orthorhombic SrGa₂Te₂Se₂ [Cccm, no. 66] by HSEsol → volume 29.4 A^3/atom
trigonal Fe₂NbIn [P3m1, no. 156] by r²SCAN+rVV10 → E_f 0.17 eV per atom
RuPd2NiGe2 [P-4m2] by DFT (r2SCAN) → ρ_0 × λ (∥ c) 16.21 10⁻¹⁶ Ω m²
rhombohedral RbKLiAs [R3m, no. 160] by r²SCAN+rVV10 shifted to the HSE06 gap → n_o(589 nm) 2.80, index of refraction along c at a wavelength of 589 nm 3.68
rhombohedral Cs₂(NO₃)(N₃) [R3m, no. 160] by the Bethe-Salpeter equation (on r²SCAN's bands) → BSE binding energy of the lowest singlet exciton 3.792 eV, energy of the first bright exciton relative to the lowest singlet exciton 2434 meV, energy of the first non-dark singlet exciton relative to the lowest singlet 2388 meV, total oscillator strength f_tot of the first bright exciton 0.10 per nm³, first bright exciton's oscillator strength in its most strongly absorbed polarisation 0.2 per nm³, exciton singlet–triplet splitting 426.2 meV
monoclinic Li₃Pa₂USe₆ [C2/m, no. 12] by DFT (r2SCAN) → avg. Bader vol. (Li) 4.0 Å3, avg. Bader vol. (Pa) 22.8 Å3, avg. Bader vol. (U) 22.0 Å3, avg. Bader vol. (Se) 34.2 Å3
wurtzite AlN [P63mc], C on N's site by r²SCAN with HSE06 band edges → zero-phonon transition energy for electron capture by the q = 0 defect 3.70 eV, mean phonon energy E_ph for capture of an electron by the 0 charge state 83 meV, emission peak energy for radiative electron capture in charge state 0 3.06 eV
NaMoCl6 [P42/m] by hybrid DFT (HSE06) → calculated smallest direct gap 1.48 eV
monoclinic NaHfPO₅ [C2/c, no. 15] by DFT (LDA) (remark: doubtful: it includes the strain energy of another functional's geometry) → E_f -3.11 eV per atom
hexagonal HfFeC [P6̄2m, no. 189] by DFT (r2SCAN) → density of states at the Fermi level with spin-orbit coupling 0.30 per eV per atom, binding energy per atom relative to free atoms (SOC included) 6.36 eV per atom
Ca2SnP [Cmcm] by r²SCAN+rVV10 → avg. Bader vol. (Ca) 15.1 Å3, avg. Bader vol. (Sn) 43.8 Å3, avg. Bader vol. (P) 38.1 Å3
tetragonal Y₆AlSn [P4/mmm, no. 123], lattice fixed to that of Sc₆AlSn by DFT-PBEsol → phonon-limited basal-plane resistivity at 300 K 37.69 uOhm cm, c-axis resistivity due to electron-phonon scattering at 300 K 39.90 uOhm cm, electron-phonon coupling parameter 0.602, electron MFP at 300 K 3.364 nm